DFT results

* Ti₄Ir₂Pd₃ [C2/m]: r2SCAN Ti–Pd nearest-neighbor distance 2.55 Å, Ti–Ir nearest-neighbor distance 2.60 Å
* PdNiTe₄ [P2/m], +6.75% shear, axes [001] and [010]: r2SCAN+D3(BJ) electronic DOS in a window of about ±0.2 eV centered on the Fermi energy 0.463 states/eV per atom, strain-induced change in total energy 14.91 meV per atom, shear stress σs 3.033 GPa